First-principles data

According to r2SCAN, Mg3Hf5O13 (P-1) has a cell volume V (42 atoms) of 491.8 Å³.
At the PBEsol level, Mo4GaTe4Se4 (F-43m) shows a volume of the unit cell of 1187 Å³ and a number of formula units Z of 4.
According to PET-OMAD-S+D3(BJ) (machine-learned potential), ZrOHI (R-3m) has a volume of the conventional unit cell (hexagonal axes) of 355.2 Å³ and a number of formula units Z of 6.
At the PET-OMat-S (machine-learned potential) level, La3LuPt4Sn2 (Amm2) shows a unit cell volume of 479.6 Å³ and a number of atoms in the cell of 20.
According to HSEsol, Ge4TeSe3 (Pmn21) has a unit cell volume of 375.0 Å³ and a number of formula units Z of 2.
According to PBEsol, Rh8Ge (I4/mmm) has a unit cell volume (Z = 2) of 244.4 Å³.
According to HSE06+D3, NaPbIF2 (P21/m) has a cell volume V of 229.2 Å³ and a number of formula units Z of 2.
According to BEEF-vdW, SnGe5Se5Te (P3m1) has a unit-cell volume (Z = 1) of 323.2 Å³ and a volume per atom of 26.94 Å³.
At the r2SCAN level, TlBF4 (F-43m) shows a cell volume V (24 atoms) of 436.1 Å³.
According to MACE-MPA-0 (machine-learned potential), YbPd2Pt (P4/mmm) has a volume of the conventional unit cell of 67.68 Å³ and a number of atoms in the cell of 4.
According to r2SCAN+rVV10, Rb2YUSe4 (P2/m) has a cell volume of 249.4 Å³ and a number of formula units Z of 1.
At the PET-MAD-S 1.6+D3(BJ) (machine-learned potential) level, Ga3Al2Sb5 (C2) shows a cell volume (20 atoms) of 573.8 Å³.
According to r2SCAN, Zr5RuRh4 (P4/mmm) has a cell volume V (10 atoms) of 175.9 Å³.
According to r2SCAN, Cs3Sb2I9 (P-3m1) has a volume of the unit cell of 664.3 Å³, a number of formula units Z of 1 and a volume per atom of 47.45 Å³.
According to LDA, TiRhAgAl (I-4m2) has a unit cell volume (8 atoms) of 116.8 Å³.
At the MACE-MPA-0 (machine-learned potential) level, Y2RuMg (P4/mmm) shows a unit cell volume of 96.41 Å³ and a number of formula units Z of 1.
At the PET-OMat-S (machine-learned potential) level, HfAu2Zn (Fm-3m) shows a conventional cell volume (Z = 4) of 285.8 Å³.
At the r2SCAN level, Ca4La (R-3m) shows a unit cell volume (hexagonal axes) of 628.5 Å³ and a number of formula units Z of 3.
At the HISS level, AgAl2S4 (P-42m) shows a volume of the conventional unit cell (7 atoms) of 153.6 Å³ and a volume per atom of 21.95 Å³.
According to r2SCAN, rock-salt CaTe has a unit cell volume of 260.9 Å³ and a number of atoms in the cell of 8.
At the r2SCAN level, NaCaNi2H6 (Fm-3m) shows a unit cell volume of 326.8 Å³ and a number of formula units Z of 4.
At the SevenNet-0+D3(BJ) (machine-learned potential) level, C2H8FN4O4P (Cc) shows a unit cell volume (Z = 4) of 740.1 Å³.
According to PBE, SnGeSi10 (P1) has a cell volume V of 261.6 Å³, a number of atoms in the cell of 12 and a volume per atom of 21.80 Å³.
At the PBEsol level, Li2In2TeSe3 (C2) shows a unit cell volume of 437.0 Å³ and a number of atoms in the cell of 16.
According to PBEsol, La2S2Se (Immm) has a unit cell volume of 322.2 Å³ and a number of atoms in the cell of 10.
At the rev-vdW-DF2 level, Hf2S2SeTe (Cm) shows a cell volume of 597.1 Å³ and a number of atoms in the cell of 24.
At the PBE level, Co3Ir (P63/mmc) shows a unit-cell volume (Z = 2) of 94.21 Å³.
According to rigid-ion Morse (force field), GeSiO4 (P321) has a volume of the unit cell (12 atoms) of 218.0 Å³.
At the PET-OMat-S+D3(BJ) (machine-learned potential) level, alpha-cristobalite GeO2 (P41212) shows a cell volume of 175.1 Å³ and a number of atoms in the cell of 12.
At the r2SCAN level, Eu4Hf13N21 (C2/m) shows a unit cell volume (76 atoms) of 975.8 Å³.
At the PET-OMAD-S (machine-learned potential) level, Cd3ZnSSe3 (Cm) shows a volume of the unit cell of 411.7 Å³ and a number of atoms in the cell of 16.
According to r2SCAN+rVV10, LaCeO2Br2 (P4mm) has a unit cell volume of 125.7 Å³ and a number of formula units Z of 1.